We ran SevenNet-l3i5 (machine-learned potential) on the calcium rhodium arsenide CaRhAs in P42/mmc, no. 131 and found that its unit-cell volume (Z = 2) is 160.8 Å³.
We ran PBEsol on InAl3N3Sb in P3m1, no. 156 and found that its unit-cell volume (Z = 1) is 124.3 Å³.
When Li2NaInCl6 in R3 is calculated with PBEsol, the unit-cell volume (hexagonal axes, Z = 3) is 649.8 Å³.
We ran LDA on CoAsS3 in C2/m, no. 12 and found that its unit-cell volume (20 atoms) is 340.7 Å³.
When the cesium rubidium protactinium telluride CsRbPa2Te6 in Fm-3m, no. 225 is calculated with r2SCAN+rVV10, the unit-cell volume (40 atoms) is 1647 Å³ and the volume per atom is 41.17 Å³.
When Lu2GeSe in R-3m is calculated with PET-OMat-S (machine-learned potential), the unit-cell volume (hexagonal axes, 12 atoms) is 282.9 Å³.
When La2Cr2C3 in C2/m is calculated with PET-OMat-S (machine-learned potential), the unit-cell volume (14 atoms) is 207.5 Å³.
When LiAgTa2O6 in R3 is calculated with OFR2, the unit-cell volume (hexagonal axes, 30 atoms) is 343.2 Å³.
We ran PBE on the barium lanthanum copper oxide BaLaCu2O6 in P4/mmm, no. 123 and found that its unit-cell volume (10 atoms) is 121.2 Å³.
When K2Li2SeTe in P4mm, no. 99 is calculated with PET-MAD-S 1.6 (machine-learned potential), the unit-cell volume is 162.4 Å³ and the number of atoms in the cell is 6.
We ran r2SCAN+SOC on the yttrium iridium germanide YIrGe in Pnma, no. 62 and found that its unit-cell volume (12 atoms) is 223.9 Å³.
We ran r2SCAN+rVV10 on the magnesium tin telluride MgSn2Te4 in R-3m, no. 166 and found that its unit-cell volume (hexagonal axes, Z = 3) is 639.0 Å³.